Computed values

Q: What does r²SCAN+rVV10 give for orthorhombic Sr5Ga2As6 [Pbam, #55]?
A: The unit cell volume is 699.7 Å³, the number of atoms in the cell is 26 and the volume per atom is 26.91 Å³.

Task: estimate the HSE06 hybrid DFT result for monoclinic Cu2ZnIn2S5 [Cm, #8].
Answer: cell volume V 424.8 Å³ and number of atoms in the cell 20

Task: estimate the DFT-LDA result for Mn4BC [I422].
Answer: conventional cell volume 97.85 Å³ and number of atoms in the cell 12

Q: What does PET-OMat-S (machine-learned potential) give for tetragonal Co2Ni9As [P4/mmm, #123]?
A: The cell volume is 132.6 Å³ and the number of formula units Z is 1.

Q: What does r2SCAN meta-GGA give for monoclinic TaCrIr10 [C2/m, #12]?
A: The unit-cell volume is 343.6 Å³ and the number of atoms in the cell is 24.

Task: estimate the r2SCAN meta-GGA result for hexagonal Eu2AgAuAs2 [P-6m2, #187].
Answer: volume of the conventional unit cell 141.1 Å³ and number of atoms in the cell 6

Task: estimate the MEAM (force field) result for tetragonal Co3Pt [I4/mmm, #139].
Answer: cell volume (Z = 4) 200.7 Å³

Task: estimate the r²SCAN+rVV10 result for trigonal Mn2GeI6 [P-31m, #162] (remark: not the ground state).
Answer: unit cell volume 307.7 Å³ and number of atoms in the cell 9